- non-crystalline 71ZrO₂–29Al₂O₃ (mol%): r2SCAN+rVV10 (remark: a learned potential made the glass) mass per unit volume 4.638 g/cc, E 143.647 GPa, avg. CN of cations 5.682, avg. bond length 2.011 Å, E_form -3.469 eV/atom
- Sc5Pd9Si7 (P-6): r2SCAN meta-GGA imaginary dielectric function ε_2 (interband only) at 0.5 eV 31, imaginary dielectric function ε_2 (interband only) at 0.75 eV 30, imaginary dielectric function ε_2 (interband only) at 1 eV 37, imaginary dielectric function ε_2 (interband only) at 1.25 eV 36, imaginary dielectric function ε_2 (interband only) at 1.5 eV 30, imaginary dielectric function ε_2 (interband only) at 2 eV 22
- C₁₆H₁₄BrNO₄ (P2₁, no. 4): r2SCAN+rVV10 EFG tensor eigenvalue V_zz for N -10.7 ×10²¹ V/m², η of the EFG at N 0.07, absolute value of the nuclear quadrupole coupling constant of nitrogen 5.30 MHz, N NQR frequency ν_NQR (highest line) 4.07 MHz, EFG tensor eigenvalue V_zz for Br 74.3 ×10²¹ V/m², η of the EFG at Br 0.09
- (110) SrKBr₃ surface (Cmcm, no. 63), slab thickness = 12.6 Å: HISS+SOC surface electron affinity 2.13 eV
- β-Ba₂TiO₄ (10-1)/cubic CsF (110) stack: r2SCAN+rVV10 work of separation (WoS) 0.85 J/m², minimum atom–atom distance between film and substrate 2.67 Å, interface dipole 1.78 eV
- Cu₃Ta₂ (P4/nmm, no. 129): DFT-LDA computed E_g 0.00 eV
- bismuth selenoiodide (BiSeI) (Pnma, no. 62): r2SCAN + spin-orbit coupling (remark: The undoped crystal's own electrons and holes change the coefficient by 10 μV/K or more up to 10¹⁸ per cm³ at 900 K, and the second set's often at heavier doping and lower temperature too. Those values hang on the gap, and on giving electrons and holes the same relaxation time. r2SCAN usually makes a gap too narrow. HSE06 gives these bands a gap of 1.39 eV) ratio of electrical conductivity to relaxation time at 600 K without doping 0.00033 ×10¹⁸ per Ω m s, ratio of electrical conductivity to relaxation time at 900 K without doping 0.018 ×10¹⁸ per Ω m s
- C₁₄H₁₀O₂N₂Br₂ (P-1, no. 2): r2SCAN+rVV10 E(VB) − E(VB−1) 0.53 eV
- (110) SnAuCs₂ surface (I-42m, no. 121): r2SCAN meta-GGA surface ionisation energy 2.46 eV
- orthorhombic ruthenium diboride, Rh in dilute solid solution: r2SCAN meta-GGA (remark: it replaces Ru; with a chemical potential of -0.94 eV for the replaced atom) E_sol relative to the pure solute element -0.21 eV
- NaRb₂P (P6₃/mmc, no. 194): r2SCAN meta-GGA directionally averaged hole effective mass (harmonic mean) 1.159 m₀, G_VRH 10.15 GPa, Young's modulus (Voigt–Reuss–Hill average) 25.27 GPa, C11 34.09 GPa, C12 11.44 GPa
- Al2CS (P-4m2): HSE06 hybrid DFT ion-clamped dielectric constant 6.11, index of refraction 2.47, Δn 0.051, below-bandgap Fresnel reflectance 0.180, electronic part of the polarisability (α_el) 9.15 Å³ per formula unit
- Hf2TiIn3 (Cmmm): r2SCAN + spin-orbit coupling m_orb(Ti) for M ∥ b -0.050 μ_B
- non-crystalline Si₀.₅₅B₀.₂₃Al₀.₂₂O₀.₇₁N₀.₇₁: r2SCAN+rVV10 (remark: a learned potential made the glass) average Born dynamical charge of aluminum 2.82 e, average Born dynamical charge of boron 2.07 e, average Born dynamical charge of nitrogen -2.19 e, average Born dynamical charge of oxygen -1.85 e, average Born dynamical charge of silicon 3.24 e
- ordered CdS₀.₂Te₀.₈ (Imm2, no. 44): HSE06 hybrid DFT highest Γ-point phonon frequency of the simulation cell 258.3 cm^-1
- MoTaS₃Se (P3m1, no. 156): HSE06+D3(BJ) E_f -1.05 eV/atom